{"formula": "PbCa2", "sg": "Pnma", "case": "nitrogen incorporated on the lead sublattice, in the growth that favours it most", "xc": "r2SCAN with HSE06 band edges", "defect formation energy ΔHD,q (q = +1, EF = EV) [eV]": 1.63}
{"formula": "Zn5Dy (10-10)", "sg": "P6/mmm", "case": "terminated by Zn over 2 Zn", "xc": "r2SCAN", "WF [eV]": 4.29}
{"formula": "Cr5LiSe8", "sg": "Cm", "xc": "r2SCAN", "effective mass of electrons [m_0]": 1.80}
{"formula": "KTlCrO4", "sg": "Cmcm", "xc": "r2SCAN", "zz component of the Cr electric-field-gradient tensor in its principal axis system [×10²¹ V/m²]": -0.66, "η of the EFG at Cr": 0.53, "magnitude of CQ(Cr) [MHz]": 2.39, "position of the highest-frequency peak in the chromium NQR spectrum [MHz]": 1.25}
{"formula": "orthorhombic LaGaO3", "sg": "Pnma", "case": "Zr on La's site, in the growth that favours it most", "xc": "r2SCAN with HSE06 band edges", "defect formation energy ΔHD,q (q = +1, EF = EV) [eV]": -1.70, "defect formation energy ΔHD,q (q = -1, EF = EV) [eV]": 8.66}
{"formula": "Mg2CaAs2", "sg": "P-3m1", "case": "interstitial arsenic, in the growth that favours it most", "xc": "r2SCAN with HSE06 band edges", "remark": "further charges may be stable", "defect formation energy ΔHD,q (q = -3, EF = EV) [eV]": 7.94}
{"formula": "Ge4Zn2O4Br3Cl", "sg": "P1", "case": "at 8 GPa", "xc": "BEEF-vdW", "mean atomic volume [Å³ per atom]": 16.7}
{"formula": "Sr3Al2Ge4", "sg": "C2/m", "xc": "r2SCAN", "bulk modulus B [GPa]": 52}